- HfNbAl4 [F-43m]: r2SCAN electronic DOS at the Fermi energy 0.33 per eV per atom
- CsPdSe [C2/m]: r2SCAN+rVV10 electronic DOS at the Fermi energy 0.24 per eV per atom
- Y4Fe4Ga [C2/m]: r2SCAN electronic DOS at the Fermi energy 0.68 per eV per atom
- SrCuGaGe2 [I-4m2]: r2SCAN electronic DOS at the Fermi energy 0.18 per eV per atom
- Ta2NiRu5B2 [P4/mbm]: r2SCAN electronic DOS at the Fermi energy 0.44 per eV per atom
- Mg8PtIn5 [I-4m2]: r2SCAN electronic DOS at the Fermi energy 0.33 per eV per atom
- Fe3Ge2 [R-3m]: r2SCAN electronic DOS at the Fermi energy 0.51 per eV per atom
- MgNi3B2 [P6422]: r2SCAN electronic DOS at the Fermi energy 0.21 per eV per atom
- ThCr2Si2-type NdIr2Si2: r2SCAN electronic DOS at the Fermi energy 0.39 per eV per atom
- Au7Ga3Sn [C2/m]: r2SCAN electronic DOS at the Fermi energy 0.30 per eV per atom
- PdPtCuAl [F-43m]: r2SCAN electronic DOS at the Fermi energy 0.37 per eV per atom
- TiCoGa [P-62m]: r2SCAN electronic DOS at the Fermi energy 0.51 per eV per atom
- La4GeSi [Pmmn]: r2SCAN electronic DOS at the Fermi energy 0.74 per eV per atom
- CuNiSe4 [P21/c]: r2SCAN electronic DOS at the Fermi energy 0.34 per eV per atom
- Ti4Nb2Ga3C3 [C2/c]: r2SCAN electronic DOS at the Fermi energy 0.38 per eV per atom
- DyAg2In [Fm-3m]: r2SCAN electronic DOS at the Fermi energy 0.33 per eV per atom
- LaCuAl [Pnma]: r2SCAN electronic DOS at the Fermi energy 0.62 per eV per atom
- MgCu5 [P-62m]: r2SCAN electronic DOS at the Fermi energy 0.29 per eV per atom
- Ba2Cu4SnSb3 [P-4m2]: r2SCAN electronic DOS at the Fermi energy 0.31 per eV per atom
- Pt3CuB [C2/m]: r2SCAN electronic DOS at the Fermi energy 0.33 per eV per atom
- La2AgAl7 [P4mm]: r2SCAN electronic DOS at the Fermi energy 0.24 per eV per atom
- AgPdO3 [Cmmm]: r2SCAN electronic DOS at the Fermi energy 0.41 per eV per atom
- MnCu4Au [Cmmm]: r2SCAN electronic DOS at the Fermi energy 0.34 per eV per atom
- ZrTi6Sb6 [P6/mmm]: r2SCAN electronic DOS at the Fermi energy 0.40 per eV per atom